First-principles data

r²SCAN+rVV10 run on BiN3S4Cl4 (space group #2) finished: modulus of rigidity = 6.7 GPa, Young's modulus of elasticity = 17.4 GPa, Poisson's ratio ν = 0.31, density ρ = 3.04 g/cc, bulk modulus B = 14.6 GPa, universal anisotropy factor AU = 1.5
hybrid DFT (HSE06) run on RbCO3 (space group #167) finished: lowest optical-branch frequency at the BZ center (negative for an imaginary mode) = 43.82 cm^-1
DFT (r2SCAN) run on NaLiLa2S4 (space group #74) finished: energy above the hull (EAH) = 50 meV/atom, cohesive energy = 4.88 eV/atom, density ρ = 3.63 g/cc
r²SCAN+rVV10 run on 1L-BiClTe/1L-WSeTe finished: E_bind = 14.08 meV/Å^2, interlayer separation = 3.843 Å, interface dipole Δ = 0.062 eV
DFT (r2SCAN) run on Ba2Cu4SnGe3 (space group P-4m2) finished: imaginary dielectric function ε2 (interband only) at 3 eV = 11, imaginary dielectric function ε2 (interband only) at 5 eV = 6.7
DFT (r2SCAN) run on YInGa2S6 (space group #15) finished: second-order elastic constant C11 = 101 GPa, second-order elastic constant C12 = 47.6 GPa, second-order elastic constant C13 = 48.6 GPa, second-order elastic constant C22 = 94.3 GPa, second-order elastic constant C23 = 55.1 GPa, second-order elastic constant C33 = 115 GPa
DFT (r2SCAN) run on HfZr6Bi2 (space group P-62m) finished: real part ε1 of the complex permittivity for 633 nm light = -2.3, imaginary relative permittivity (2nk) at 633 nm = 23
r²SCAN+U run on Pd2TiO6 (space group #58) finished: E_form = -1.44 eV/atom